Calculated properties

Task: estimate the r²SCAN result for CrB-type YSi.
Answer: magnetic moment 0.0 μ_B/atom

Q: What does r2SCAN+U give for NiRhO<sub>4</sub> [P2/m, #10]?
A: The magnetic moment is 0.0 μ_B/atom.

Task: estimate the PBEsol result for HfPtZn [Cmcm, #63].
Answer: magnetic moment 0.0 μ_B/atom

Task: estimate the r2SCAN+U result for Mn2(BO3)F [Pnma].
Answer: magnetic moment 0.0 μ_B/atom

Q: What does r²SCAN give for La<sub>2</sub>Ti<sub>3</sub>O<sub>9</sub> [I4/mcm, #140]?
A: The magnetic moment is 0.0 μ_B/atom.

Q: What does r2SCAN+U give for Sr<sub>2</sub>MnTiO<sub>6</sub> [Fm-3m, #225]?
A: The magnetic moment is 0.0 μ_B/atom.

Q: What does r²SCAN give for Y<sub>6</sub>PuO<sub>12</sub> [R-3, #148]?
A: The magnetic moment is 0.1 μ_B/atom.

Task: estimate the optB88-vdW result for MnCoP [P-62m, #189] (at the lattice parameters of MnRhP).
Answer: magnetic moment 1.1 μ_B/atom
Measurements on unstrained MnCoP (Pnma) find a saturation moment per atom of 1 μB (approximate).

Task: estimate the HSE06+D3 result for PdTe<sub>7</sub>O<sub>15</sub> [P1, #1].
Answer: magnetic moment 0.0 μ_B/atom

Task: estimate the r²SCAN result for AuRuO<sub>2</sub> [R-3m, #166].
Answer: magnetic moment 0.2 μ_B/atom

Q: What does r2SCAN+U give for CeSc(BO<sub>3</sub>)<sub>2</sub> [R-3, #148]?
A: The magnetic moment is 0.1 μ_B/atom.

Task: estimate the r2SCAN+U result for Cr3BO6 [Pnma].
Answer: magnetic moment 0.0 μ_B/atom

Q: What does r²SCAN give for KTl<sub>3</sub>Cr<sub>2</sub>V<sub>2</sub>Cl<sub>10</sub>F<sub>2</sub> [P1, #1] (remark: the magnetic order is undecided)?
A: The magnetic moment is 0.0 μ_B/atom.

Task: estimate the r²SCAN result for Ti<sub>5</sub>TaSn<sub>2</sub> [I4/mmm, #139].
Answer: magnetic moment 0.2 μ_B/atom

Task: estimate the PBEsol result for InGaAlVAs<sub>4</sub> [Pm, #6] (uniaxial strain ε = +0.8% along [100]).
Answer: magnetic moment 0.2 μ_B/atom

Q: What does r²SCAN give for LaIrO<sub>3</sub> [Pnma, #62]?
A: The magnetic moment is 0.0 μ_B/atom.